C16H13FO3S (P-1); r2SCAN+rVV10; hole eff. mass (a direction): 7.4 m₀; mh at 3° to the (001) plane normal: 18 m₀
Sr2MgS3 (Pnma, no. 62); r²SCAN; hole effective mass along c: 0.55 m₀; hole eff. mass (a direction): 1.5 m₀; hole effective mass along [010]: 3.2 m₀
Eu2GeSe4 (P21/m, no. 11); r2SCAN+rVV10; hole effective mass along [010]: 38 m₀
Na2PdBr6 (P21/c, no. 14); r2SCAN+rVV10; mh at 16° to the (001) plane normal: 2.8 m₀; hole effective mass along [010]: 5.3 m₀; mh* (16° from a): 8.9 m₀
BaBiAtO6 (P312); r²SCAN; hole effective mass in the ab plane: 5.0 m₀; hole effective mass along c: 36 m₀
Sr2H2S (P-3m1, no. 164); r²SCAN; hole effective mass in the ab plane: 0.63 m₀; hole effective mass along c: 0.62 m₀
wolframite-type zinc tungsten oxide; r²SCAN; mh at 5° to the (001) plane normal: 1.7 m₀; mh* (5° from a): 1.9 m₀; hole effective mass along [010]: 3.8 m₀
ThCdAsN (R-3m); r²SCAN; hole effective mass in the ab plane: 0.47 m₀; hole effective mass along c: 1.3 m₀
Cs2WOF5 (I4mm); r2SCAN+U; hole effective mass in the ab plane: 26 m₀
MgZn4Se5 (P3m1); r²SCAN; hole effective mass in the ab plane: 0.83 m₀
HgPdCl6 (P-31c); r2SCAN+rVV10; hole effective mass in the ab plane: 2.3 m₀; hole effective mass along c: 1.9 m₀
Li2PaO3 (Cmmm); r²SCAN; hole effective mass along [010]: 17 m₀